Compound; Space group; Method; R2SCAN gap with the coupling [eV]
K2CdSbH; P21/m; r2SCAN with spin–orbit coupling; 1.16
C7H6ClNS; P-1; r2SCAN with spin–orbit coupling; 2.46
KLiCdS2; C2/m; r2SCAN with spin–orbit coupling; 2.49
Sr2Ca2Bi2S; I4/mmm; r2SCAN with spin–orbit coupling; 0.65